Q: What does r2SCAN give for the point defect V_Mn^{×} in Sc2MnNi2 (space group No. 12) (30 atoms/cell)?
A: The mean outward relaxation of the nearest neighbours around the defect is 0.036 angstrom and the max. displacement of host atoms is 0.041 angstrom.

Task: estimate the r2SCAN+U result for ZnNiMnO4 (space group No. 91).
Answer: N_v at 300 K 1.5e+20 cm⁻³, energy separation to the next valence band of the same spin 0.00 eV and energy offset to the valence-band maximum of the other spin channel 0.55 eV